Simulation summary

compound, symmetry, functional, remark, Pugh ratio (K/G), speed of longitudinal sound waves [km/s], shear wave velocity [km/s], average acoustic velocity [km/s], θD [K], amorphous limit of the lattice thermal conductivity [W/m-K]
Ir5 Zr3, Cmmm, r2SCAN, "metallic, and in good metals electrons carry most of the heat", 2.41, 4.88, 2.52, 2.82, 329, 0.85
Ag1 Ba4 Zn3, Pmm2, r2SCAN, "metallic, and in good metals electrons carry most of the heat", 4.16, 2.39, 1.02, 1.15, 105, 0.23
Ba2 Br2 O1, Ibam, r²SCAN+rVV10, -, 3.01, 3.10, 1.49, 1.67, 158, 0.34
Cu1 O4 Pd1 Zn1, Imma, r2SCAN, -, 3.20, 6.06, 2.85, 3.20, 430, 1.3